DFT results

Formula	Symmetry	Case	Functional	Result	experiment
Mn-Os compound MnOs	Pnma, #62	-	r²SCAN	largest atomic moment 3.20 μB; magnetisation 0.00 T; size of the spin polarisation at Fermi level 0.0 %; lead of parallel spins over the best other order -209 meV per magnetic atom	-
PrBi2O4Br	P4/mmm, #123	-	PBE+U	largest spin moment on one atom 1.907 μB	-
Cu3Au-type HfIr3	-	-1.2% biaxial strain in the (001) plane	PET-OMAD-S (machine-learned potential)	lowest optical phonon at the zone centre (negative if imaginary) 132.7 cm⁻¹	-
w-boron nitride	-	-	TASK	calculated band gap 6.3 eV	BN (phase not stated): band gap = 6.4 eV (300 K, indirect)